DFT results

Q: What does r2SCAN give for chalcopyrite CuBSe₂ (I4̄2d)?
A: The orientation-averaged linear expansion coefficient α(300 K) is 9.5 ppm/°C, the mean coefficient of linear thermal expansion from 300 to 1000 K is 10.7 ppm/°C, the fully quasi-harmonic thermal expansion coefficient at 300 K is 9.9 ppm/°C, the mean Gruneisen coefficient γ(300 K) is 1.30, the isochoric temperature derivative of pressure at 300 K is 2.7 MPa/K and the volumetric expansion from zero-point vibrations relative to the static lattice is 0.68 % of volume.

Q: What does r2SCAN give for MgZn₃O₄ (Cm)?
A: The orientation-averaged linear expansion coefficient α(300 K) is 4.3 ppm/°C, the mean coefficient of linear thermal expansion from 300 to 1000 K is 6.0 ppm/°C, the fully quasi-harmonic thermal expansion coefficient at 300 K is 4.4 ppm/°C, the mean Gruneisen coefficient γ(300 K) is 0.66, the isochoric temperature derivative of pressure at 300 K is 1.8 MPa/K and the volumetric expansion from zero-point vibrations relative to the static lattice is 0.76 % of volume.

Task: estimate the r2SCAN+U result for BaNi₄O₈ (R3̄m).
Answer: orientation-averaged linear expansion coefficient α(300 K) 6.0 ppm/°C, mean coefficient of linear thermal expansion from 300 to 1000 K 7.4 ppm/°C, fully quasi-harmonic thermal expansion coefficient at 300 K 6.1 ppm/°C, mean Gruneisen coefficient γ(300 K) 0.76, isochoric temperature derivative of pressure at 300 K 1.6 MPa/K and volumetric expansion from zero-point vibrations relative to the static lattice 0.67 % of volume